DFT results

Calculations on HoGdCs₂Se₄ [P3̄m1] with r²SCAN+rVV10 yield a shortest Ho–Se bond length of 2.88 Å, a shortest Gd–Se bond length of 2.90 Å and a shortest Cs–Se bond length of 3.56 Å.

Calculations on Li₂SiO₃ [Cmc2₁] with the study of doping limits (r²SCAN, against HSE06's band edges) yield an n-type Fermi-level pinning position below the conduction band edge of 0.92 eV and a p-type pinning energy relative to the VBM of 1.06 eV.

Calculations on ScNaRb₂F₆ [Fm3̄m] with r2SCAN yield a distance to the convex hull of 0.0 meV/atom, a cohesive energy of 4.78 eV/atom and a crystallographic density D_x of 3.72 g/cc.

With r2SCAN, we obtain for YHf4S8 [R-3m] an Y-site V_zz of -0.95 ×10²¹ V/m² and an Y-site field-gradient asymmetry parameter of 0.00.

Calculations on CoYLa₂ [Pnma] with r2SCAN yield a 5d-projected local density of states at the Fermi level per eV per lanthanum atom of 0.86, a 4f-projected local density of states at the Fermi level per eV per lanthanum atom of 0.090, a 4d-projected local density of states at the Fermi level per eV per yttrium atom of 0.86 and a 3d-projected local density of states at the Fermi level per eV per cobalt atom of 0.49.

Calculations on BaGdO2 [R-3m] with SevenNet-l3i5 (machine-learned potential) (remark: without LO-TO splitting) yield a highest optical phonon frequency at Γ of 373 cm-1.

Calculations on Fe₉Ti₂La [R3̄m] with r2SCAN yield a 5d-projected local density of states at the Fermi level per eV per lanthanum atom of 0.31, a 4f-projected local density of states at the Fermi level per eV per lanthanum atom of 0.052, a 3d-projected local density of states at the Fermi level per eV per titanium atom of 0.47 and a 3d-projected local density of states at the Fermi level per eV per iron atom of 0.44.

With HSE06, we obtain for Y3BiO7 [Cmcm] a volume per atom of 13.7 Å³ per atom.

With r2SCAN, we obtain for Ga₂IrSr [Cmcm] a plasma energy of 4.45 eV, a Fermi velocity v_F (rms) of 5.96 ×10⁵ m/s, a product of resistivity and mean free path of 15.9 ×10⁻¹⁶ Ω m², a plasma frequency along the direction where it is lowest of 2.47 eV, a maximum plasma frequency of 5.28 eV and a resistivity × MFP along the best axis of 12.1 ×10⁻¹⁶ Ω m².

With r2SCAN, we obtain for NiPrGe₃ [Cmmm] an avg. Im ε_inter for λ from 800 to 2500 nm of 27.

Calculations on a neutral missing Nb atom in NbYAsO [P4/nmm] (32-site supercell) with HSE06 yield a density of states within about 0.4 eV of the Fermi energy of 0.210 states/eV per atom.

With r²SCAN+rVV10, we obtain for TaAg₃Te₂Se₂ [F4̄3m] a shear elastic modulus of 10 GPa and a modulus of elasticity in tension of 27 GPa.